Simulation summary

Cl1 H2 O6 Rb1 Se2 Zn1 (P2/c) by r²SCAN => bulk modulus K 27 GPa